CuTiTeO6 (C2/c, No. 15) | DFT (r2SCAN) | effective electron mass at 18° to the [101] direction 2.6 m₀ | me* along b 3.5 m₀ | effective electron mass at 15° to the [10−1] direction 14 m₀
La2Pd4GaP3 (P-4m2, No. 115) | DFT (r2SCAN) | imaginary part of the interband dielectric function at 0.5 eV 53 | imaginary part of the interband dielectric function at 0.75 eV 33 | imaginary part of the interband dielectric function at 1 eV 22 | imaginary part of the interband dielectric function at 1.25 eV 15 | imaginary part of the interband dielectric function at 1.5 eV 12 | imaginary part of the interband dielectric function at 2 eV 11